DFT results

Al2CuRh in No. 186 | TM | unit cell volume (8 atoms) 113.0 Å³